* hexagonal Y6AlSi2 (space group P-62m): r2SCAN, harmonic, at constant volume constant-volume heat capacity at 298 K (r2SCAN, harmonic approximation) 213.3 J/(mol K)
* RhSbS4 (space group C2/m): r2SCAN+rVV10 50 K vibrational entropy 10.8 J/(mol K), 100 K vibrational entropy 38.4 J/(mol K), 200 K vibrational entropy 101.4 J/(mol K), 298 K vibrational entropy 151.2 J/(mol K), 600 K vibrational entropy 249.0 J/(mol K), 1000 K vibrational entropy 324.0 J/(mol K)
* tetragonal Bi2CrO6 (space group P42/mnm): r2SCAN meta-GGA formation energy relative to the convex hull 242 meV atom⁻¹, E_coh 4.13 eV per atom, DOS at the Fermi level 0.11 per eV per atom, bare electronic specific heat coefficient γ 2.34 mJ/(mol K²), crystallographic density D_x 8.10 g/cm^3, energy of formation including the spin-orbit interaction -1.237 eV per atom
* monoclinic Ca3MgN2 (space group C2/m): r2SCAN+rVV10 formation energy relative to the convex hull 60 meV atom⁻¹, E_coh 3.86 eV per atom, DOS at the Fermi level 0.25 per eV per atom, bare electronic specific heat coefficient γ 3.54 mJ/(mol K²), crystallographic density D_x 2.19 g/cm^3
* tetragonal SmPt2Ge2 (space group P4/nmm): r2SCAN meta-GGA (remark: 4f levels left out) formation energy relative to the convex hull 13 meV atom⁻¹, DOS at the Fermi level 0.49 per eV per atom, bare electronic specific heat coefficient γ 5.75 mJ/(mol K²), crystallographic density D_x 12.17 g/cm^3, energy of formation including the spin-orbit interaction -0.958 eV per atom
* La2MgAl3 (space group P63/mmc): r2SCAN meta-GGA formation energy relative to the convex hull 0.0 meV atom⁻¹, E_coh 3.84 eV per atom, DOS at the Fermi level 0.47 per eV per atom, bare electronic specific heat coefficient γ 6.60 mJ/(mol K²), crystallographic density D_x 4.49 g/cm^3
* monoclinic Y4Rh2InGe4 (space group C2/m): r2SCAN meta-GGA formation energy relative to the convex hull 0.0 meV atom⁻¹, E_coh 5.09 eV per atom, DOS at the Fermi level 0.54 per eV per atom, bare electronic specific heat coefficient γ 14.1 mJ/(mol K²), crystallographic density D_x 7.12 g/cm^3
* CoPd6Cu (space group C2/m): r2SCAN meta-GGA formation energy relative to the convex hull 23 meV atom⁻¹, E_coh 4.18 eV per atom, DOS at the Fermi level 0.88 per eV per atom, bare electronic specific heat coefficient γ 16.56 mJ/(mol K²), crystallographic density D_x 11.11 g/cm^3